According to hybrid DFT (HSE06), NaLiPbSe2 [C2/m] has a theoretical least direct gap of 2.20 eV, a theoretical band gap with spin-orbit coupling of 1.88 eV and a theoretical least direct gap with spin-orbit coupling of 1.98 eV.
According to r2SCAN with HSE06 band edges, S replacing P in Cu<sub>4</sub>SnP<sub>10</sub> [R3m] (site 9b at 0.16 0.84 0.83, in the growth that favours it most) has a formation energy with Fermi level at valence band top (charge +1) of 0.06 eV, a formation energy with Fermi level at valence band top (charge 0) of 1.09 eV and a formation energy with Fermi level at valence band top (charge -1) of 2.92 eV.
According to DFT (r2SCAN), Ga7B3 [P-3] has a net moment of 0.00 μB/atom.
At the DFT (r2SCAN) level, NiSi2 on diamond(001) shows an interface energy of 3.22 J/m².
At the r2SCAN with HSE06's shift level, glassy Ge<sub>20</sub>Si<sub>12</sub>As<sub>5</sub>Se<sub>63</sub> (remark: a learned potential made the glass; this method failed a lab check: Tauc gap, between like materials) shows a theoretical Tauc gap of 1.614 eV.
According to r2SCAN+U, a configurationally random alloy of Ni<sub>0.75</sub>Fe<sub>0.25</sub>CO<sub>3</sub> [R-3c] has a mean sizes of spin moments in atomic spheres (Ni) of 1.72 μB and a mean sizes of spin moments in atomic spheres (Fe) of 3.48 μB.
At the hybrid DFT (HSE06) level, Mn replacing Mo in hexagonal MoSi<sub>2</sub> (1 in 9) (remark: doubtful: the moment doesn't fit the electron count, so bands are partly filled on this k-mesh) shows a theoretical widest gap near the Fermi level of 0.209 eV, a theoretical gap between filled and empty levels of 0.000 eV, a net spin moment of the cell of 1.75 μB and a largest spin moment on one atom of 2.828 μB.
According to DFT (r2SCAN), Ba<sub>2</sub>LaNbO<sub>6</sub> [I4/m] (remark: has imaginary modes) has a most imaginary phonon frequency of -44 cm-1 and a highest phonon frequency of 768 cm-1.
According to MS-B86bl, InB<sub>5</sub>N<sub>3</sub>P<sub>3</sub> [Cm] (on the lattice of GaB5N3P3) has a theoretical band gap of 0.00 eV.
At the hybrid DFT (HSE06) level, AgCr<sub>2</sub>PaO<sub>8</sub> [I-4m2] shows a theoretical band gap of 2.02 eV.
According to r2SCAN+rVV10, C<sub>22</sub>H<sub>10</sub>F<sub>6</sub> [P2<sub>1</sub>/c] has a volume of 10.1 Å³/atom.
According to DFT (r2SCAN), Y<sub>10</sub>RuZn<sub>3</sub> [P6<sub>3</sub>/mmc] has a mean Bader basin volume (Y) of 22.7 Å³, a mean Bader basin volume (Ru) of 36.0 Å³ and a mean Bader basin volume (Zn) of 33.8 Å³.